Simulation summary

## Ni2Nb9S6 (P-62m)
r2SCAN+rVV10 results
formation energy from the elements: -0.90 eV atom⁻¹

## Rb2NaVOF5 (I4mm)
r2SCAN+U results
c_V(298 K): 0.606 J/g·K